Computed values

Within DFT-r2SCAN, PtRhZr₆ (R3̄, No. 148) is found to have a worst-axis ρ0λ of 13.2 ×10⁻¹⁶ Ω m². LaMgIr2Ga2 (P-3m1) was studied in DFT-r2SCAN, where its worst-axis ρ0λ equals 42.8 ×10⁻¹⁶ Ω m². CrNi9Ge2 (P4/mmm) was studied in DFT-r2SCAN, where its worst-axis ρ0λ equals 28.7 ×10⁻¹⁶ Ω m² and its spin polarization of the current equals 19 %. Within DFT-r2SCAN, Ag₅La₆Sb (Immm, No. 71) is found to have a worst-axis ρ0λ of 26.5 ×10⁻¹⁶ Ω m² and a spin polarization of the current of -7 %. Mo₂W (C2/m, No. 12) was studied in DFT-r2SCAN, where its worst-axis ρ0λ equals 7.87 ×10⁻¹⁶ Ω m². Within DFT-r2SCAN, BiCoInLa₄ (Cmcm, No. 63) is found to have a worst-axis ρ0λ of 43.1 ×10⁻¹⁶ Ω m². CuFePt₂ (I4/mmm, No. 139) was studied in DFT-r2SCAN, where its worst-axis ρ0λ equals 12.2 ×10⁻¹⁶ Ω m² and its spin polarization of the current equals 44 %. Within DFT-r2SCAN, Ti3Co2Ni (P-3m1) is found to have a worst-axis ρ0λ of 14.5 ×10⁻¹⁶ Ω m² and a spin polarization of the current of 43 %. Within DFT-r2SCAN, CuLaNi (C2/m, No. 12) is found to have a worst-axis ρ0λ of 17.7 ×10⁻¹⁶ Ω m². Within DFT-r2SCAN, LaPdCu (C2/m) is found to have a worst-axis ρ0λ of 21.9 ×10⁻¹⁶ Ω m². Within DFT-r2SCAN, Al₃Zn (Cmmm, No. 65) is found to have a worst-axis ρ0λ of 6.77 ×10⁻¹⁶ Ω m². YZrB4 (Immm) was studied in DFT-r2SCAN, where its worst-axis ρ0λ equals 15.9 ×10⁻¹⁶ Ω m².